Calculated properties

[r²SCAN+rVV10] Cr (100)/hexagonal BN (0001): closest atomic contact across the interface = 2.28 Å, dipole-induced potential shift at the interface = 1.40 eV
[r²SCAN+U] LaYCo2O6 (space group Pmc21, No. 26): stiffness coefficient c11 = 387 GPa, stiffness coefficient c12 = 138 GPa, stiffness coefficient c13 = 110 GPa, stiffness coefficient c22 = 343 GPa, stiffness coefficient c23 = 163 GPa, stiffness coefficient c33 = 296 GPa
[r²SCAN+DMFT at 600 K] NaBiCu2F8 (space group I422, No. 97), double counting: following, bands: r2scan, kelvin: 600: DMFT magnetic-ion character of the band-edge states (lesser of the two edge values, 0 if there is no gap or a broad band defines it) = 58 %
[r²SCAN+U] Cs2ZnCoO4 (space group Fddd, No. 70): conduction-band density-of-states effective mass = 11 m_0, CB effective density of states at room temperature = 9.6e+20 per cm³, ΔE to next CB (same spin) = 0.00 eV, effective mass of holes = 7.7 m_0, hole density-of-states effective mass = 8.3 m_0, valence band effective density of states Nv at room temperature = 6e+20 per cm³